Calculated properties

Compound	Space group	Case	Functional	Remark	Result
cubic elpasolite Cs₂NaYF₆	-	-	DFT-PBE	doubtful	direction-averaged hole mass m_h (harmonic mean) 7.315 m₀
MgCdZn₂S₄	P3m1, trigonal	m/n superlattice, m = 1, n = 1	DFT-PBE	-	m_e* 0.19 m₀
BaCaSbAs	P212121	-	DFT-r2SCAN	-	ρ 4.48 g/cm3; energy above the lowest-energy combination of other phases 75 meV/atom; cohesive energy of the solid 3.57 eV atom⁻¹
RbAuSnPo₃	P4cc, tetragonal	-	r²SCAN+rVV10	-	formation energy from the elements -0.35 eV atom⁻¹
hcp Mg	P63/mmc	-2.4% biaxial strain in the (11-20) plane	DFT-PBEsol	-	lowest zone-center optical phonon frequency (negative if imaginary) 130.4 cm^-1
Pb(SCN)₂	Pm, monoclinic	-	DFT-r2SCAN	-	total magnetic moment per atom 0.00 Bohr magnetons per atom
HoBO₃	C2/c, monoclinic	-	DFT-r2SCAN	-	ρ 6.94 g/cm3; energy above the lowest-energy combination of other phases -74 meV/atom
Ba2GaNbO6	P63/mmc	-	r²SCANh	-	calculated band gap 3.26 eV